Simulation summary

r2SCAN+U gives triclinic BaCr2(P2O7)2 (P-1) a √⟨u_a²⟩ of Ba at 298 K of 0.117 Å, a Ba rms displacement from equilibrium along b, ⟨u_b²⟩^(1/2), at 298 K of 0.084 Å, an rms displacement of Ba along c at 298 K of 0.127 Å, a √⟨u_a²⟩ of Cr at 298 K of 0.061 Å, a Cr rms displacement from equilibrium along b, ⟨u_b²⟩^(1/2), at 298 K of 0.058 Å and an rms displacement of Cr along c at 298 K of 0.065 Å.
DFT (r2SCAN) gives the tetragonal Mg2FeIr5B2 (110) surface (P4/mbm) (remark: on (110), with the saddle 0.93 eV below the gas) an activation barrier Ea for dissociative adsorption of H2O(g) calculated with the r2SCAN functional of 0.00 eV.
DFT (r2SCAN) predicts that monoclinic ZrTi3Nb (C2/m) has a NN Ti–Nb separation of 2.72 Å and a NN Zr–Nb separation of 2.93 Å.
DFT (r2SCAN) predicts that monoclinic YTiO3F (C2/m) has a volume per atom of 14 A^3/atom.
Boltzmann equation in r2SCAN predicts that rhombohedral Mn2FeTaO6 (R3) has a coherence fraction κC/(κP + κC) at 300 K from r2SCAN BTE calculations of 10.26 % and a mean relative phonon linewidth at 300 K (r2SCAN) of 3.2 %.
DFT (r2SCAN) predicts that thortveitite-type Cd2As2O7 has an oxygen 2p occupation number per atom of 5.1 and a band center ε_2p − E_VBM of occupied O states of -2.46 eV.
DFT (PBEsol) predicts that MgGeAs2 (I-42d) (at 1.5 GPa) has a lowest q = 0 optical phonon frequency ν_opt (minus sign if imaginary) of 57.77 cm⁻¹.
DFT (r2SCAN) gives monoclinic Gd5Ru2O12 (C2/m) an average phonon frequency of the Gd atoms of 138 cm⁻¹, an average phonon frequency of the Ru atoms of 262 cm⁻¹ and an average phonon frequency of the O atoms of 418 cm⁻¹.
DFT (r2SCAN) predicts that orthorhombic HfTaGa (Ima2) has a DOS at EF of 0.35 per eV per atom.
DFT (PBEsol) gives Pt2Cu2Mn (R-3m) (on the lattice of Pt2Cu2Al) a bulk modulus B of 178 GPa.
DFT (r2SCAN) predicts that monoclinic Y3ZnAl3 (C2/m) has a volume per atom of 23 A^3/atom.
r2SCAN+U predicts that Sr3LaMn4O12 (Im-3m) has an electric field gradient Vzz at O of 11.5 ×10²¹ V/m², a quadrupole asymmetry parameter for oxygen of 0.13, an unsigned quadrupole coupling constant (QCC) of O of 7.09 MHz and a highest zero-field quadrupole resonance frequency of the O nuclei of 2.12 MHz.